formula; symmetry; system; functional; chemical ordering energy from an ML potential on its own optimized structures, without DFT reoptimization [meV atom⁻¹]
MnCoIrSi; F-43m; pair: Co Ir; a learned potential, in random cells that it relaxed and DFT didn't; 15